BaNi4Sb12 [Im-3, cubic] by r²SCAN → lightness in the CIE L*a*b* color space 81, colour parameter a* -1, CIELAB b* (+ yellow, − blue) 1, chroma (C*ab) 1